Sn7Si (P-43m)
functional: DFT-PBEsol
volume of the unit cell: 260.5 Å³
number of formula units Z: 1

hexagonal dicobalt germanide
functional: DFT-PBEsol
cell volume: 66.55 Å³
number of formula units Z: 2
volume per atom: 11.09 Å³

tetragonal Na₂MnGe₂Se₆ (I4/mcm, tetragonal)
functional: r²SCAN+rVV10
unit cell volume: 1138 Å³
number of atoms in the cell: 44

Sb (Pm-3m)
functional: DFT (LDA)
conventional cell volume (1 atom): 28.37 Å³
volume per atom: 28.37 Å³

RuCrCN (P-6m2)
functional: DFT-PBEsol
volume of the unit cell: 70.48 Å³
number of formula units Z: 2

monoclinic Y₂ScSb₃ (C2/m, monoclinic)
functional: r²SCAN+rVV10
unit-cell volume: 674.2 Å³
number of atoms in the cell: 24

Co3Ge2SeS (R3m)
functional: WC
unit cell volume (hexagonal axes): 294.2 Å³
number of atoms in the cell: 21

rhombohedral Rb₂InBiI₆ (R-3, rhombohedral)
functional: DFT-PBEsol
cell volume (hexagonal axes, 30 atoms): 1392 Å³

monoclinic Nb₄As₃P (Cm, monoclinic)
functional: PET-OMAD-S (machine-learned potential)
unit cell volume: 268.8 Å³
number of formula units Z: 2

rhombohedral MgCdSe₂ (R3m, rhombohedral)
functional: DFT-PBEsol
unit cell volume (hexagonal axes): 326.4 Å³
number of formula units Z: 3
volume per atom: 27.20 Å³

orthorhombic LaZr₂CoIr (Cmcm, orthorhombic)
functional: MACE-MPA-0 (machine-learned potential)
unit cell volume (Z = 4): 434.7 Å³

MoTcCl7 (P1)
functional: r²SCAN+rVV10
cell volume: 204.6 Å³
number of formula units Z: 1